Calculated properties

compound & symmetry & functional & result \\
\hline
In2 Sb4 Sn1 Zn1 & #121 & r²SCAN+rVV10 & mean atoms-in-molecules (AIM) charge on Zn 0.35 e; mean atoms-in-molecules (AIM) charge on In 0.50 e; mean atoms-in-molecules (AIM) charge on Sn 0.39 e; mean atoms-in-molecules (AIM) charge on Sb -0.44 e \\
DyS2 (dysprosium disulfide) & #129 & r2SCAN & mean atoms-in-molecules (AIM) charge on Dy 1.95 e; mean atoms-in-molecules (AIM) charge on S -0.98 e \\
ZnCN3H6I3 & #1 & r²SCAN+rVV10 & mean atoms-in-molecules (AIM) charge on Zn 0.81 e; mean atoms-in-molecules (AIM) charge on C 1.88 e; mean atoms-in-molecules (AIM) charge on N -1.31 e; mean atoms-in-molecules (AIM) charge on H 0.47 e; mean atoms-in-molecules (AIM) charge on I -0.53 e \\
Ru2Rh3 & C2/m & r2SCAN & mean atoms-in-molecules (AIM) charge on Ru 0.16 e; mean atoms-in-molecules (AIM) charge on Rh -0.11 e \\
La2Co3RhAs4 & P-4m2 & r2SCAN & mean atoms-in-molecules (AIM) charge on La 1.55 e; mean atoms-in-molecules (AIM) charge on Co -0.05 e; mean atoms-in-molecules (AIM) charge on Rh -0.52 e; mean atoms-in-molecules (AIM) charge on As -0.61 e \\
Br1 Cl5 Hf1 Rb2 & #107 & r²SCAN+rVV10 & mean atoms-in-molecules (AIM) charge on Rb 0.88 e; mean atoms-in-molecules (AIM) charge on Hf 2.46 e; mean atoms-in-molecules (AIM) charge on Br -0.67 e; mean atoms-in-molecules (AIM) charge on Cl -0.71 e \\
Ag2 Cl8 Na1 Pt1 & #10 & r²SCAN+rVV10 & mean atoms-in-molecules (AIM) charge on Na 0.88 e; mean atoms-in-molecules (AIM) charge on Ag 0.72 e; mean atoms-in-molecules (AIM) charge on Pt 1.07 e; mean atoms-in-molecules (AIM) charge on Cl -0.42 e \\
Ca1 Cu1 Li3 N2 & #74 & r2SCAN & mean atoms-in-molecules (AIM) charge on Li 0.85 e; mean atoms-in-molecules (AIM) charge on Ca 1.41 e; mean atoms-in-molecules (AIM) charge on Cu 0.18 e; mean atoms-in-molecules (AIM) charge on N -2.07 e \\
Cu1 Pu1 Rb1 S3 & #63 & r²SCAN+rVV10 & mean atoms-in-molecules (AIM) charge on Rb 0.83 e; mean atoms-in-molecules (AIM) charge on Cu 0.47 e; mean atoms-in-molecules (AIM) charge on Pu 1.90 e; mean atoms-in-molecules (AIM) charge on S -1.07 e \\
Co1 Ga2 Ir2 Mn2 V1 & #115 & r2SCAN & mean atoms-in-molecules (AIM) charge on V 0.91 e; mean atoms-in-molecules (AIM) charge on Mn 0.63 e; mean atoms-in-molecules (AIM) charge on Co -0.01 e; mean atoms-in-molecules (AIM) charge on Ir -1.47 e; mean atoms-in-molecules (AIM) charge on Ga 0.39 e \\
Cs2AgLuF6 & Fm-3m & r2SCAN & mean atoms-in-molecules (AIM) charge on Cs 0.92 e; mean atoms-in-molecules (AIM) charge on Ag 0.79 e; mean atoms-in-molecules (AIM) charge on Lu 2.32 e; mean atoms-in-molecules (AIM) charge on F -0.82 e \\
Se3 Tl3 Yb1 & #11 & r²SCAN+rVV10 & mean atoms-in-molecules (AIM) charge on Tl 0.48 e; mean atoms-in-molecules (AIM) charge on Yb 1.74 e; mean atoms-in-molecules (AIM) charge on Se -1.06 e \\